DFT-r2SCAN run on LaMo6Se4S4 (P1) finished: plasma frequency = 1.11 eV, √⟨v_F²⟩ = 1.27 ×10⁵ m/s, ρλ = 54.5 ×10⁻¹⁶ Ω m², minimum plasma energy ħω_p = 0.80 eV, ħω_p (max) = 1.51 eV, product of resistivity and electron mean free path along the most favourable axis = 30.8 ×10⁻¹⁶ Ω m²
DFT-PBEsol run on CdPb2S3 (Immm) (remark: doubtful) finished: electron band mass = 0.19 m_0
DFT-r2SCAN run on Ho3Cu4Si4 (Immm) finished: Si–Si nearest-neighbor distance = 2.40 Å, Cu–Si nearest-neighbor distance = 2.43 Å, Ho–Si nearest-neighbor distance = 2.90 Å, Ho–Cu nearest-neighbor distance = 2.92 Å
r2SCAN shifted to the HSE06 gap run on InV9S12 (R-3) finished: calculated blueshift of the absorption onset from the bandgap = 0.04 eV, photon energy hν at the 10 per micron onset of direct absorption = 1.17 eV, α at 589 nm (direct transitions only) = 27 per μm, ideal PCE at 0.5 μm absorber thickness (direct transitions only) = 30.2 %
DFT-r2SCAN run on PrRuSn (Pnma), (101) surface, ending in Pr over Sn, Pr and Ru finished: surface energy per unit area = 0.96 J/m2
DFT-r2SCAN run on Fe3Co2 (I4/mmm) finished: bulk modulus K = 196 GPa
PBE+D3 run on antifluorite Mg2Si finished: C33 = 124 GPa, C44 = 49.6 GPa, C66 = 49.6 GPa; vs experimental value: C44 = 46.4 GPa (single crystal, 298 K, adiabatic)
MEAM (force field) run on Cu3Au-type PtNi3, biaxially strained by +1.5% in the (001) plane, cell otherwise fixed finished: frequency of the lowest Γ-point optical mode (negative values denote imaginary frequencies) = 151.0 cm⁻¹
r2SCAN+SOC run on V2Cr2C3 (C2/m) finished: magneto-crystalline anisotropy energy density K_MCA = 0.17 MJ/m³, magneto-crystalline anisotropy energy E_MCA = 0.037 meV per magnetic atom
r2SCAN+SOC run on C8H6CdCl2N4 (Cmcm), p-type conduction finished: (S²σ/τ)_max at T = 300 K = 7.7 ×10¹⁰ W/(m K² s), (S²σ/τ)_max at T = 600 K = 9.1 ×10¹⁰ W/(m K² s), (S²σ/τ)_max at T = 900 K = 10 ×10¹⁰ W/(m K² s)
r2SCAN+SOC run on CaCo2GeP (I4mm) finished: magneto-crystalline anisotropy energy density K_MCA = 0.16 MJ/m³, magneto-crystalline anisotropy energy E_MCA = 0.038 meV per magnetic atom
DFT-r2SCAN run on NbMnFeGe (F-43m) finished: reflectivity (450 nm) = 51 %, reflectivity (550 nm) = 47 %, reflectivity (633 nm) = 51 %, reflectivity (650 nm) = 52 %
DFT-PBEsol run on MnB4 (Immm), +1.2% biaxial strain in the (100) plane finished: calculated energy band gap = 0.00 eV
r2SCAN+SOC run on IrGa3 (P4_2/mnm), conduction electrons (remark: The undoped crystal's own electrons and holes change the coefficient by 10 μV/K or more up to 10¹⁹ per cm³ at 300 K, up to 10²⁰ at 600 K and up to 10²⁰ at 900 K, and the second set's often at heavier doping and lower temperature too. Those values, of which some even have their sign reversed, hang on the gap, and on giving electrons and holes the same relaxation time. HSE06 gives these bands no gap) finished: thermoelectric power at 600 K and a carrier density of 1e+18 cm⁻³ = 8 μV/K, thermoelectric power at 600 K and a carrier density of 1e+19 cm⁻³ = -6 μV/K, thermoelectric power at 600 K and a carrier density of 1e+20 cm⁻³ = -101 μV/K, thermoelectric power at 600 K and a carrier density of 1e+21 cm⁻³ = -88 μV/K
DFT-r2SCAN run on Cs3Rb3Zn2O5 (Cm) finished: average Bader charge of Cs = 0.78 e, average Bader charge of Rb = 0.80 e, average Bader charge of Zn = 1.06 e, average Bader charge of O = -1.37 e
r2SCAN+U and HSE06 run on MgTi4O8 (P1) finished: k²_max (thickness-shear mode) = 13.6 %, maximum effective transverse piezoelectric coefficient e31,f = 1.68 C/m², largest piezoelectric energy harvesting (PEH) figure of merit = 16.3 GPa